Computed values

Task: estimate the r2SCAN result for Ni2RuW (P4/mmm).
Answer: energy above the convex hull 53 meV atom⁻¹, E_coh per atom 5.90 eV/atom, total DOS at the Fermi energy 0.63 per eV per atom, band value of the electronic specific heat coefficient 5.88 mJ/(mol K²), crystallographic density D_x 13.38 g cm⁻³ and formation enthalpy with spin-orbit coupling -0.004 eV/atom

Task: estimate the r2SCAN result for Y2Ni4As3P (P-4m2).
Answer: energy above the convex hull 77 meV atom⁻¹, E_coh per atom 4.78 eV/atom, total DOS at the Fermi energy 0.32 per eV per atom, band value of the electronic specific heat coefficient 7.6 mJ/(mol K²) and crystallographic density D_x 7.17 g cm⁻³

Q: What does r2SCAN give for Al12Pd6Sr (R-3m)?
A: The energy above the convex hull is 72 meV atom⁻¹, the E_coh per atom is 4.29 eV/atom, the total DOS at the Fermi energy is 0.19 per eV per atom, the band value of the electronic specific heat coefficient is 8.7 mJ/(mol K²) and the crystallographic density D_x is 5.34 g cm⁻³.

Q: What does r2SCAN give for Au2Ga2Mg2Sr (R-3m)?
A: The energy above the convex hull is 29 meV atom⁻¹, the E_coh per atom is 3.11 eV/atom, the total DOS at the Fermi energy is 0.41 per eV per atom, the band value of the electronic specific heat coefficient is 6.72 mJ/(mol K²), the crystallographic density D_x is 7.26 g cm⁻³ and the formation enthalpy with spin-orbit coupling is -0.602 eV/atom.

Q: What does r2SCAN give for InMg2Sr (Cmcm)?
A: The energy above the convex hull is 57 meV atom⁻¹, the E_coh per atom is 2.17 eV/atom, the total DOS at the Fermi energy is 0.58 per eV per atom, the band value of the electronic specific heat coefficient is 5.44 mJ/(mol K²) and the crystallographic density D_x is 3.51 g cm⁻³.

Task: estimate the r2SCAN result for Mo3NbTaW (P21/m).
Answer: energy above the convex hull 47 meV atom⁻¹, E_coh per atom 6.64 eV/atom, total DOS at the Fermi energy 0.47 per eV per atom, band value of the electronic specific heat coefficient 6.66 mJ/(mol K²), crystallographic density D_x 12.61 g cm⁻³ and formation enthalpy with spin-orbit coupling -0.097 eV/atom

Q: What does r2SCAN give for Pd3Zn7 (C2/m)?
A: The energy above the convex hull is 21 meV atom⁻¹, the E_coh per atom is 2.66 eV/atom, the total DOS at the Fermi energy is 0.30 per eV per atom, the band value of the electronic specific heat coefficient is 7.0 mJ/(mol K²) and the crystallographic density D_x is 9.25 g cm⁻³.

Q: What does r2SCAN give for BaY2Ga6 (P6/mmm)?
A: The energy above the convex hull is 81 meV atom⁻¹, the E_coh per atom is 3.66 eV/atom, the total DOS at the Fermi energy is 0.47 per eV per atom, the band value of the electronic specific heat coefficient is 9.99 mJ/(mol K²) and the crystallographic density D_x is 5.81 g cm⁻³.

Q: What does r2SCAN give for AgMgSrZn2 (Imm2)?
A: The energy above the convex hull is 44 meV atom⁻¹, the E_coh per atom is 2.06 eV/atom, the total DOS at the Fermi energy is 0.54 per eV per atom, the band value of the electronic specific heat coefficient is 6.30 mJ/(mol K²) and the crystallographic density D_x is 5.20 g cm⁻³.

Q: What does r²SCAN+rVV10 give for Ba2Bi3Pd4Pt (P-4m2)?
A: The energy above the convex hull is 78 meV atom⁻¹, the E_coh per atom is 4.19 eV/atom, the total DOS at the Fermi energy is 0.57 per eV per atom, the band value of the electronic specific heat coefficient is 13.4 mJ/(mol K²), the crystallographic density D_x is 10.3 g cm⁻³ and the formation enthalpy with spin-orbit coupling is -0.549 eV/atom.

Task: estimate the r²SCAN+U result for Ce3BiO4 (P4/mmm).
Answer: energy above the convex hull 2 meV atom⁻¹, total DOS at the Fermi energy 0.60 per eV per atom, band value of the electronic specific heat coefficient 11.28 mJ/(mol K²), crystallographic density D_x 7.41 g cm⁻³ and Fermi-level DOS including spin-orbit effects 0.51 per eV per atom

Task: estimate the r2SCAN result for calcium ferrate(IV) (CaFeO3) (P21/c).
Answer: energy above the convex hull 0.0 meV atom⁻¹, E_coh per atom 5.33 eV/atom, total DOS at the Fermi energy 0.06 per eV per atom, band value of the electronic specific heat coefficient 0.70 mJ/(mol K²) and crystallographic density D_x 4.53 g cm⁻³

Task: estimate the r2SCAN result for AsCaPPd2 (I4mm).
Answer: energy above the convex hull 18 meV atom⁻¹, E_coh per atom 4.16 eV/atom, total DOS at the Fermi energy 0.37 per eV per atom, band value of the electronic specific heat coefficient 4.35 mJ/(mol K²) and crystallographic density D_x 6.70 g cm⁻³

Q: What does r2SCAN give for CP2V4 (P-62m)?
A: The energy above the convex hull is 0.0 meV atom⁻¹, the E_coh per atom is 5.58 eV/atom, the total DOS at the Fermi energy is 0.69 per eV per atom, the band value of the electronic specific heat coefficient is 11.34 mJ/(mol K²) and the crystallographic density D_x is 5.63 g cm⁻³.

Q: What does r2SCAN give for La2Mn2Ni15 (R-3m)?
A: The energy above the convex hull is 45 meV atom⁻¹, the E_coh per atom is 4.61 eV/atom, the total DOS at the Fermi energy is 0.77 per eV per atom, the band value of the electronic specific heat coefficient is 34.4 mJ/(mol K²) and the crystallographic density D_x is 8.47 g cm⁻³.

Q: What does r2SCAN give for La5Rh2Ag (I4/mcm)?
A: The energy above the convex hull is 25 meV atom⁻¹, the E_coh per atom is 4.68 eV/atom, the total DOS at the Fermi energy is 1.04 per eV per atom, the band value of the electronic specific heat coefficient is 19.60 mJ/(mol K²) and the crystallographic density D_x is 7.33 g cm⁻³.

Q: What does r2SCAN give for CrCu13S16Si3 (P-43n)?
A: The energy above the convex hull is 0.0 meV atom⁻¹, the E_coh per atom is 4.03 eV/atom, the total DOS at the Fermi energy is 0.40 per eV per atom, the band value of the electronic specific heat coefficient is 31.0 mJ/(mol K²) and the crystallographic density D_x is 4.34 g cm⁻³.

Task: estimate the r²SCAN+rVV10 result for BaCuS3 (P21).
Answer: energy above the convex hull 64 meV atom⁻¹, E_coh per atom 4.20 eV/atom, total DOS at the Fermi energy 0.52 per eV per atom, band value of the electronic specific heat coefficient 6.15 mJ/(mol K²) and crystallographic density D_x 4.11 g cm⁻³

Task: estimate the r2SCAN result for AsC2SeTi4 (P-6m2).
Answer: energy above the convex hull 9 meV atom⁻¹, E_coh per atom 6.03 eV/atom, total DOS at the Fermi energy 0.40 per eV per atom, band value of the electronic specific heat coefficient 7.60 mJ/(mol K²) and crystallographic density D_x 5.75 g cm⁻³

Q: What does r2SCAN give for Au7Mg12Sr2 (P-6)?
A: The energy above the convex hull is 0.0 meV atom⁻¹, the E_coh per atom is 2.86 eV/atom, the total DOS at the Fermi energy is 0.43 per eV per atom, the band value of the electronic specific heat coefficient is 21.4 mJ/(mol K²), the crystallographic density D_x is 6.76 g cm⁻³ and the formation enthalpy with spin-orbit coupling is -0.584 eV/atom.

Q: What does r²SCAN+U give for Ag4Cu2F9 (C2/c)?
A: The energy above the convex hull is 57 meV atom⁻¹, the total DOS at the Fermi energy is 0.34 per eV per atom, the band value of the electronic specific heat coefficient is 12.0 mJ/(mol K²) and the crystallographic density D_x is 5.72 g cm⁻³.

Q: What does r2SCAN give for Ga2InSn2 (I4/mmm)?
A: The energy above the convex hull is 126 meV atom⁻¹, the E_coh per atom is 2.79 eV/atom, the total DOS at the Fermi energy is 0.34 per eV per atom, the band value of the electronic specific heat coefficient is 3.95 mJ/(mol K²), the crystallographic density D_x is 6.43 g cm⁻³ and the formation enthalpy with spin-orbit coupling is 0.130 eV/atom.

Q: What does r²SCAN+rVV10 give for Ca11MgSb9 (Iba2)?
A: The energy above the convex hull is 0.0 meV atom⁻¹, the E_coh per atom is 3.62 eV/atom, the total DOS at the Fermi energy is 0.21 per eV per atom, the band value of the electronic specific heat coefficient is 10.3 mJ/(mol K²), the crystallographic density D_x is 4.21 g cm⁻³ and the formation enthalpy with spin-orbit coupling is -1.174 eV/atom.

Q: What does r2SCAN give for Ga2PdRu (P4/mmm)?
A: The energy above the convex hull is 21 meV atom⁻¹, the E_coh per atom is 4.53 eV/atom, the total DOS at the Fermi energy is 0.22 per eV per atom, the band value of the electronic specific heat coefficient is 2.12 mJ/(mol K²) and the crystallographic density D_x is 10.34 g cm⁻³.